Computed values

formula; space group; method; remark; result
AgFeNiAl; F-43m, cubic; PBE; another spin order may be lower; net moment 3.24 μB/formula unit
pyrochlore Lu2V2O7; -; LDA+U; -; total magnetic moment 2.00 μB/formula unit